Simulation summary

Task: estimate the r2SCAN+U result for AcCoIrO6 in P312, trigonal.
Answer: shear modulus 50.8 GPa, E 137 GPa, Poisson's ratio 0.35, mass per unit volume 7.93 g/cm^3, K 146 GPa and A_U 1.1

Q: What does r2SCAN+rVV10 give for YH2Br in P-3m1, trigonal (at 600 K)?
A: The phonon frequency at which cumulative κ_lat reaches 50% of the total is 72 1/cm and the phonon frequency at which cumulative κ_lat reaches 90% of the total is 181 1/cm.

Task: estimate the r2SCAN+rVV10 result for LiHI3 in P-1, triclinic.
Answer: electron effective mass parallel to the layers 2.7 mₑ, electron effective mass for density of states calculations 3.5 mₑ, effective density of states in the conduction band at room temperature 1.6e+20 cm^-3, energy separation to the next conduction band 2.06 eV, m_h 1.4 mₑ and effective mass of holes within the layers 1.1 mₑ

Task: estimate the r2SCAN+rVV10 result for Cs2Cu2US4 in C2/m.
Answer: energy separation to the next valence band of the same spin 0.37 eV

Q: What does r2SCAN give for Hf3Cu2Zn3 in P-62m?
A: The reflectance at a wavelength of 450 nm is 55 %, the reflectance at a wavelength of 550 nm is 57 %, the reflectance at a wavelength of 633 nm is 61 % and the reflectance at a wavelength of 650 nm is 61 %.

Task: estimate the r2SCAN+rVV10 result for Ho5TeS4 in R-3m.
Answer: cell volume per atom 21.7 Å^3/atom

Q: What does r2SCAN give for a (001)-oriented surface of BaPtAuSn2 in P4/nmm, tetragonal (outermost layer Ba, subsurface Sn)?
A: The vacuum work function is 1.80 eV.

Q: What does HSE06 give for V_{Si}-C_{Si} in 3C-SiC in F-43m, cubic (remark: C_Si–v_Si can rearrange into a lower defect)?
A: The (−/0) acceptor level above the valence band is 1.51 eV and the (−/0) acceptor level below the conduction band is 0.72 eV.